Formula	Symmetry	Theory	Magnetic moment per atom [Bohr magnetons per atom]
orthorhombic LiSr2AlSi2	Ibam	r2SCAN	0.00
orthorhombic CsK2BiF6	Pmmm	HSE06	0.00